Within r2SCAN+rVV10, LiZrNTe (P3m1) is found to have a unit-cell volume of 73.32 Å³ and a number of atoms in the cell of 4.

Within PBEsol, Cs2Li2ZrSe4 (C222) is found to have a unit-cell volume of 554.7 Å³ and a number of atoms in the cell of 18.

Within PBEsol, K2FeSe2 (Ibam) is found to have a unit-cell volume of 560.0 Å³ and a number of formula units Z of 4.

YNiC2 (Amm2) was studied in PBEsol, where its unit-cell volume (8 atoms) equals 94.52 Å³.

SnReS2Te2 (P-6m2) was studied in PBE+D3(BJ), where its unit-cell volume (Z = 1) equals 136.9 Å³ and its volume per atom equals 22.81 Å³.

Within r2SCAN, Mg2ZnAs2 (P3m1) is found to have a unit-cell volume (Z = 1) of 99.75 Å³ and a volume per atom of 19.95 Å³.

Sr2SbSnAs (P2_1/m) was studied in PET-MAD-S 1.6 (machine-learned potential), where its unit-cell volume equals 345.9 Å³, its number of formula units Z equals 2 and its volume per atom equals 34.59 Å³.

TaNbC2 (P-6m2) was studied in PBEsol, where its unit-cell volume equals 45.26 Å³ and its number of formula units Z equals 1.

ThCr2Si2-type BaPd2As2 (I4/mmm) was studied in r2SCAN, where its unit-cell volume equals 212.7 Å³ and its number of formula units Z equals 2.

Within PET-OMat-S (machine-learned potential), FeNiB2 (Pmc2_1) is found to have a unit-cell volume (Z = 2) of 63.37 Å³.

Within r2SCAN, Mo3BN5 (P63/mmc) is found to have a unit-cell volume (18 atoms) of 189.9 Å³.

Within PBEsol, NiPd5Ag2 (P2/m) is found to have a unit-cell volume of 116.7 Å³ and a number of atoms in the cell of 8.